Computed values

FeGaRhTi in F-43m, (110) face, terminated by FeGaRhTi over FeGaRhTi by DFT (r2SCAN) => moment within spheres of topmost atoms (Fe) 2.67 μB
Ba3Mo2O18P4 in P-1, (010) face, terminated by O over O and Ba2O2 by r2SCAN+U => moment within spheres of topmost atoms (Mo) 0.44 μB
Fe5Ga2B2 in Cmce, (110) surface, ending in half a plane of Fe over Fe and B by DFT (r2SCAN) => moment within spheres of topmost atoms (Fe) 2.93 μB
Co2Si3 in P-4c2, (001) face, terminated by a half layer of CoSi2 over Co by DFT (r2SCAN) => moment within spheres of topmost atoms (Co) 0.04 μB
C3Cr2Yb2 in C2/m, (100) face, terminated by C over Cr by DFT (r2SCAN) => moment within spheres of topmost atoms (Cr) 1.83 μB
Gd4Zr3O12 in P-1, (111) surface, ending in O over O and O by DFT (r2SCAN) => moment within spheres of topmost atoms (Gd) 6.85 μB
SrNi2F6 in P-31m, (10-10) surface, ending in half a plane of SrF2 over Ni by r2SCAN+U => moment within spheres of topmost atoms (Ni) 1.71 μB
F4FeMg in Cmmm, (010) face, terminated by F over MgFeF2 by r2SCAN+U => moment within spheres of topmost atoms (Fe) 3.38 μB
beta-BaO14P4V2, (010) face, terminated by a half layer of Ba over O by r2SCAN+U => moment within spheres of topmost atoms (V) 1.51 μB
C5H5CoN5O3 in P-1, (001) face, terminated by H over HO by r2SCAN+rVV10 => moment within spheres of topmost atoms (Co) 2.54 μB
γ-copper molybdate, (010) face, terminated by O over O, Cu, MoO and O by DFT (r2SCAN) => moment within spheres of topmost atoms (Cu) 0.51 μB
Fe4SnTi in F-43m, (100) face, terminated by a half layer of Sn over 2 Fe by DFT (r2SCAN) => moment within spheres of topmost atoms (Fe) 2.96 μB, moment within spheres of topmost atoms (Ti) 1.20 μB
CrMnS4Zn in Imma, (011) face, terminated by a half layer of Cr over Zn by DFT (r2SCAN) => moment within spheres of topmost atoms (Cr) 3.29 μB
Co6Ge2B in Amm2, (011) surface, ending in Co over Ge by DFT (r2SCAN) => moment within spheres of topmost atoms (Co) 1.96 μB
CrF8In2Ti in P-1, (010) face, terminated by a half layer of In over 2 F by r2SCAN+U+rVV10 => moment within spheres of topmost atoms (Cr) 2.40 μB, moment within spheres of topmost atoms (Ti) 0.69 μB
La2CuO4 in Cmce, (110) surface, ending in half a plane of Cu over La by DFT (r2SCAN) => moment within spheres of topmost atoms (Cu) 0.12 μB
BaMnO7P2 in P2_1/c, (001) face, terminated by O over Ba by r2SCAN+U => moment within spheres of topmost atoms (Mn) 4.02 μB
titanium dibromide in P-3m1, (10-13) face, terminated by Br over Br, Ti and Br by r2SCAN+U+rVV10 => moment within spheres of topmost atoms (Ti) 1.60 μB
K2NiF4-type O4Sr2V, (001) face, terminated by O over Sr by DFT (r2SCAN) => moment within spheres of topmost atoms (V) 0.78 μB
μ-Fe7W6, (01-12) face, terminated by a half layer of Fe over W, Fe and W2Fe2 by DFT (r2SCAN) => moment within spheres of topmost atoms (Fe) 3.04 μB
Ga3NbZr4 in I4/mcm, (101) face, terminated by Zr over Ga by DFT (r2SCAN) => moment within spheres of topmost atoms (Zr) 0.43 μB
Ba2MnS3 in Pnma, (101) face, terminated by Ba over 2 S and BaS by r2SCAN+rVV10 => moment within spheres of topmost atoms (Mn) 4.07 μB
iron dititanate in Cmcm, (100) face, terminated by FeTi2O5 over FeTi2O5 by r2SCAN+U => moment within spheres of topmost atoms (Fe) 3.35 μB
Mn3O5 in P-1, (01-2) face, terminated by O over O and O by DFT (r2SCAN) => moment within spheres of topmost atoms (Mn) 3.04 μB